r2SCAN run on monoclinic ZrPN3 (space group #15) finished: conventional cell volume (Z = 8) = 441.6 Å³, volume per atom = 11.04 Å³
r2SCAN run on orthorhombic Ba2SnSeS6 (space group #31) finished: unit cell volume = 520.2 Å³, number of atoms in the cell = 20
r2SCAN run on orthorhombic PbBr2 (plumbous bromide) (space group #58) finished: volume of the unit cell = 224.2 Å³, number of atoms in the cell = 6
r2SCAN run on hexagonal LiSnAs (space group #186) finished: unit cell volume = 137.8 Å³, number of formula units Z = 2, volume per atom = 22.96 Å³
rVV10 run on trigonal TiReSSe3 (space group #156) finished: cell volume V (6 atoms) = 126.4 Å³
vdW-DF run on wurtzite CdO (space group P63mc) finished: volume of the unit cell (4 atoms) = 70.94 Å³
r2SCAN+U run on Mg14TiVO16 (space group Pmmm) finished: conventional cell volume (32 atoms) = 303.7 Å³
r2SCAN run on tetragonal YCd2 (space group #139) finished: unit cell volume = 580.1 Å³, number of formula units Z = 8
r2SCAN+rVV10 run on triclinic C14H18ClNO3 (space group #2) finished: volume of the unit cell (Z = 2) = 686.7 Å³
r2SCAN+U run on triclinic Cu3HfO5 (space group #2) finished: cell volume (Z = 2) = 194.4 Å³, volume per atom = 10.80 Å³
PBEsol run on rhombohedral Cd2Sn2S3Se (space group #166) finished: unit cell volume (hexagonal axes, 24 atoms) = 535.9 Å³
optPBE-vdW run on ceria (ceric oxide) (space group #225) finished: unit cell volume = 164.9 Å³, number of atoms in the cell = 12